First-principles data

C₁₀H₂₄Cl₄CuN₄S₂ (No. 2); r2SCAN+rVV10; electron mass (along b): 43 m_e
Ru₆Cu₂IrCo₆ (No. 8), -0.8% uniaxial strain along [001]; PET-OMat-S (machine-learned potential) (remark: not the ground state); energy relative to the unstrained cell: 0.879 meV/atom; uniaxial stress, positive in tension: -2.792 GPa
WC(101̄0)/SrHfO₃(010); r2SCAN+rVV10 (remark: this method failed a lab check: work of separation); work of separation: 1.48 J/m²
BiSeO (I4/mmm); DFT-PBEsol (remark: doubtful: the gap is so narrow that the bands may be inverted); hole mass (harmonic mean over directions): 0.588 m_e